{"compound": "RuCoBaAs2", "space_group": "I-4m2, No. 119", "method": "DFT (r2SCAN)", "conventional cell volume [Å³]": 205.1, "number of formula units Z": 2, "volume per atom [Å³]": 20.51}
{"compound": "Heusler SnMnNi2", "space_group": "Fm-3m, No. 225", "method": "DFT (r2SCAN)", "unit-cell volume [Å³]": 218.4, "number of formula units Z": 4}
{"compound": "TlHCl2", "space_group": "I4/mcm", "method": "DFT (r2SCAN)", "volume of the unit cell (16 atoms) [Å³]": 394.7, "volume per atom [Å³]": 24.67}
{"compound": "Hf2KN3", "space_group": "P6_3/mmc, No. 194", "method": "DFT (r2SCAN)", "volume of the conventional unit cell (Z = 2) [Å³]": 166.0}